First-principles data

tetragonal VCu3Zn2 in P4/mmm, tetragonal | r²SCAN | resistivity × MFP, worst axis: 18.7 ×10⁻¹⁶ Ω m²
rhombohedral MgZr4C3 in R-3m, rhombohedral | r²SCAN | resistivity × MFP, worst axis: 42.6 ×10⁻¹⁶ Ω m²
orthorhombic LaCe2Rh2Pd2Si4 in Immm, orthorhombic | r²SCAN | resistivity × MFP, worst axis: 32.4 ×10⁻¹⁶ Ω m²
monoclinic LiEu2Si3 in C2/m, monoclinic | r²SCAN | resistivity × MFP, worst axis: 74.3 ×10⁻¹⁶ Ω m²